AuPdNiGa (Pmmm) | DFT-PBEsol (remark: doubtful: it relaxed to a cell whose proportions differ from the given one's by over 8%) | cell volume: 55.67 Å³ | number of atoms in the cell: 4
Zr$_2$RhNiCu$_2$In$_2$ (P$\bar{4}$m2) | optPBE-vdW | cell volume: 134.7 Å³ | number of atoms in the cell: 8
CuCd$_2$InS$_4$ (Pmn2$_1$) | DFT-r2SCAN | unit cell volume (Z = 2): 371.4 Å³
CsIF (I4/mmm) | DFT-r2SCAN | unit cell volume (12 atoms): 413.2 Å³
Ti5V2MnC8 (I4/mmm) | DFT-r2SCAN | unit cell volume: 307.5 Å³ | number of atoms in the cell: 32
Y3Zr2N4 (P-3m1) | DFT-r2SCAN | cell volume V: 136.9 Å³ | number of formula units Z: 1
Sc$_8$Au$_6$InSn (C2/m) | DFT-PBEsol | unit cell volume (32 atoms): 627.4 Å³
BaAlBO$_4$ (R3) | DFT-HSE06 | cell volume (hexagonal axes, 21 atoms): 282.7 Å³